formula & symmetry & functional & result \\
\hline
CuAu-ordered GaAlAs2 & - & DFT (PBEsol) & cell volume V 91.26 Å³; number of formula units Z 1 \\
tetragonal Cs1 Hf6 Te2 & I4/mmm & r2SCAN+rVV10 & unit-cell volume 458.5 Å³; number of formula units Z 2; volume per atom 25.47 Å³ \\
tetragonal scandium orthoniobate (ScNbO4) & P-4m2 & LAK & volume of the conventional unit cell 66.16 Å³; number of formula units Z 1; volume per atom 11.03 Å³ \\
rhombohedral Br1 N1 Sn1 & R-3m & MACE-MPA-0+D3(BJ) (machine-learned potential) & unit cell volume (hexagonal axes, 18 atoms) 350.7 Å³ \\
hexagonal Ga4 Ta1 Zr1 & P6/mmm & PET-OMat-S (machine-learned potential) & conventional cell volume 102.9 Å³; number of atoms in the cell 6; volume per atom 17.15 Å³ \\
rhombohedral C1 O1 Ti2 & R-3m & DFT (PBEsol) & unit cell volume (hexagonal axes, 12 atoms) 117.3 Å³; volume per atom 9.774 Å³ \\
rhombohedral Au5 Bi1 & R32 & DFT (PBE) & cell volume V (hexagonal axes) 360.5 Å³; number of formula units Z 3; volume per atom 20.03 Å³ \\
tetragonal Hf2 Pt2 Ru4 Zr3 & I4/mmm & DFT (r2SCAN) & unit cell volume 380.2 Å³; number of formula units Z 2 \\